DFT results

[ensemble Monte Carlo (on r²SCAN's valleys corrected by HSE06)] Cu3TaSe3S in R3m: maximum drift velocity of electrons = 0.34 10⁷ cm/s, field at which electrons reach 90% of their maximum velocity = 93 kV/cm, electron mobility along the field by Monte Carlo = 62 cm²/(V s), mean energy of electrons at 100 kV/cm = 0.082 eV, mean velocity of electrons over their first 50 nm at 100 kV/cm = 0.32 10⁷ cm/s, drift velocity of electrons at 100 kV/cm = 0.31 10⁷ cm/s
[r²SCAN with HSE06 band edges] V2O5 in Cc, O vacancy, site 4a at 0.52 0.16 0.02 (remark: further charges may be stable): zero phonon line (hole capture at charge +1) = 2.18 eV, relaxation energy (hole capture at charge +1) = 0.80 eV, mean phonon energy (hole capture at charge +1) = 97 meV, lower bound on the Huang Rhys factor (hole capture at charge +1) = 8.2, classical barrier to nonradiative capture (hole capture at charge +1) = 0.60 eV, emission peak if radiative (hole capture at charge +1) = 1.38 eV